First-principles data

We ran DFT (PBEsol) on tetragonal Ti2Mn2Ir2AlGe (P-4m2, no. 115) and found that its unit cell volume is 105.1 Å³ and its number of atoms in the cell is 8.
We ran r2SCAN meta-GGA on orthorhombic BaIn (Cmcm, no. 63) (remark: doubtful: it relaxed to a cell whose proportions differ from the given one's by over 8%) and found that its unit cell volume (8 atoms) is 328.9 Å³.
We ran r2SCAN+D3(BJ)-ATM on CaCu2Al (P63/mmc) and found that its unit cell volume (8 atoms) is 150.7 Å³.
We ran r2SCAN meta-GGA on cubic Na2HgF6 (Fm-3m, no. 225) and found that its unit cell volume (36 atoms) is 520.6 Å³ and its volume per atom is 14.46 Å³.